crystal & symmetry & theory & m*_DOS,h (HSE06) [m_e] \\
\hline
Ca3AsCl3 & Pm-3m, No. 221 & HSE06 with spin-orbit coupling where it matters, at 300 K & 0.81 \\